{"compound": "AsTeSe2", "space_group": "P1", "method": "r²SCAN+rVV10 shifted to the HSE06 gap", "calculated onset above band gap [eV]": 0.29, "onset of direct absorption at 10 per μm [eV]": 2.25, "direct absorption at 589 nm [per μm]": 7.5, "efficiency of an ideal solar cell 0.5 μm thick by direct absorption [%]": 22.4}
{"compound": "TiGeTe3", "space_group": "Pnma", "method": "r²SCAN+rVV10", "states at the Fermi level [per eV per atom]": 0.082}
{"compound": "Y3Si2O8Cl", "space_group": "Pnma", "system": "(110)-oriented surface, outermost layer 2 O (out of O3Cl), subsurface OCl (out of O3Cl) and O, from the bulk band edges", "method": "r²SCAN", "surface electron affinity [eV]": 2.52}
{"compound": "Ir2MoIn", "space_group": "P4/mmm", "method": "r²SCAN", "mean Bader charge (Ir) [e]": -0.85, "mean Bader charge (Mo) [e]": 1.00, "mean Bader charge (In) [e]": 0.69}
{"compound": "HfAsS", "space_group": "Immm", "method": "r²SCAN", "electron phonon coupling lambda": 0.31, "three lowest branches share of lambda [%]": 24, "superconducting temperature [K]": 0.00, "superconducting temperature anisotropic [K]": 0.00, "Sommerfeld coefficient with phonon enhancement [mJ/(K² mol of formula units)]": 1.5, "states of both spins at Fermi level [per eV per atom]": 0.16}
{"compound": "Na2C2", "space_group": "I4_1/acd", "method": "r²SCAN", "shear modulus [GPa]": 16.5, "Young's modulus [GPa]": 42.3, "Poisson ratio": 0.28, "density [g/cm³]": 1.64, "hydrostatic bulk modulus [GPa]": 31.8, "universal anisotropy index": 0.43, "expt.": "density = 1.58 g/cm³ (288 K)"}
{"compound": "Ge/ZnSe heterojunction, strained to Ge (110)", "method": "HSE06 + SOC", "hole barrier from the first layer into the second [eV]": 1.554, "calculated first layer's gap [eV]": 0.716, "calculated second layer's gap [eV]": 2.319, "expt.": "the interface of Ge with ZnSe: valence band offset = 1.52 eV (Ge's edge is the higher, (110) face, crystalline Ge on ZnSe(110), photoemission)"}
{"compound": "Si", "system": "germanium–vacancy pair moving on the silicon sublattice, neutral", "method": "RPA+ on r²SCAN's orbitals", "remark": "r2SCAN's gap at that k-point is only 0.50 eV in one structure, and the RPA is unsure at small gaps; this method missed its lab check", "migration barrier (in all three dimensions) [eV]": 0.57}
{"compound": "Ag2PS3", "space_group": "P2_12_12_1", "method": "HSE", "calculated least direct gap [eV]": 2.58, "calculated band gap with spin-orbit coupling [eV]": 2.53}
{"compound": "BaPtSn", "space_group": "C2/m", "method": "r²SCAN", "electrons per atom (filled shells, Sn 5p)": 3.2, "band centre from the Fermi level (filled shells, Sn 5p) [eV]": -2.53}
{"compound": "CaY2Te4", "space_group": "Imma", "system": "for T = 300 K", "method": "r²SCAN+rVV10", "median free path (heat carriers) [nm]": 37, "median speed (heat carriers) [km/s]": 1.7, "median lifetime (heat carriers) [ps]": 22}
{"compound": "Tb2CdGe2", "space_group": "P4/mbm", "method": "r²SCAN", "states at the Fermi level [per eV per atom]": 0.29}